crystal, symmetry, theory, mean distance from Se to its 3 nearest neighbours [Å], mean distance from Te to its 3 nearest neighbours [Å]
monoclinic Zn5In2TeSe7, Cm, HSE06, 2.511, 2.635